In2C (P-1) by r2SCAN -> volume of the conventional unit cell (72 atoms) 1560 Å³, volume per atom 21.67 Å³
Sr2YFeO6 (Fm-3m) by HSE06 -> conventional cell volume (40 atoms) 517.2 Å³
KTlRuCl4 (I4mm) by r2SCAN+rVV10 -> volume of the conventional unit cell 351.4 Å³, number of atoms in the cell 14
In3Al2P5 (I-4m2) by PBEsol -> unit-cell volume (20 atoms) 464.8 Å³, volume per atom 23.24 Å³
TiFeCoSn (F-43m) by r2SCAN (remark: doubtful) -> conventional cell volume (16 atoms) 224.1 Å³
TaNbNi2 (P4/mmm, no. 123) by TPSS -> cell volume (4 atoms) 56.08 Å³
CsLuSe2 (P63/mmc, no. 194) by r2SCAN+rVV10 -> unit-cell volume 244.2 Å³, number of atoms in the cell 8, volume per atom 30.52 Å³
Ga2Te5 (I4/m, no. 87) by PET-OMAD-S (machine-learned potential) -> cell volume V 419.9 Å³, number of formula units Z 2
Ba2PbZr3O9 (P4/mmm, no. 123) by PET-MAD-S 1.6 (machine-learned potential) -> unit cell volume 220.2 Å³, number of atoms in the cell 15
Li2BiO2(OH) (Pm, no. 6) by r2SCAN+D4 -> unit cell volume (Z = 1) 81.27 Å³
GeYSbSe4 (I-4m2, no. 119) by PBE -> unit cell volume (14 atoms) 379.3 Å³, volume per atom 27.10 Å³
Fe2PtNi (Pmmm, no. 47) by LDA -> unit-cell volume (4 atoms) 47.04 Å³, volume per atom 11.76 Å³
LaPtGe2Si (I4mm, no. 107) by HISS -> cell volume 192.3 Å³, number of atoms in the cell 10
GaNbO4 (Cmmm, no. 65) by PBEsol -> volume of the unit cell 130.6 Å³, number of atoms in the cell 12, volume per atom 10.89 Å³
zinc-blende CdSe by mBEEF -> unit cell volume 234.4 Å³, number of atoms in the cell 8
wurtzite AlN (P63mc) by r2SCAN -> unit cell volume (4 atoms) 41.60 Å³
cubic GaP by PBE -> volume of the conventional unit cell (8 atoms) 170.4 Å³, volume per atom 21.30 Å³
Ba2Ti2NF9 (P-1) by r2SCANh -> unit-cell volume (Z = 1) 204.0 Å³
CdMgSeTe (I212121, no. 24) by PBEsol -> conventional cell volume 484.4 Å³, number of formula units Z 4
GaAl3PAs3 (Cm, no. 8) by WC -> cell volume V (16 atoms) 357.1 Å³
Co9Cu2Pd (Immm, no. 71) by PBEsol -> unit cell volume (Z = 2) 263.2 Å³
LuAlO3 (R-3c, no. 167) by rMS-RPBEl -> unit cell volume (hexagonal axes) 303.7 Å³, number of formula units Z 6
CdBeTe2 (Pna21, no. 33) by r2SCAN+rVV10 -> volume of the conventional unit cell (Z = 4) 444.3 Å³
NiIr3 (Cmmm, no. 65) by r2SCAN -> unit cell volume (Z = 2) 108.6 Å³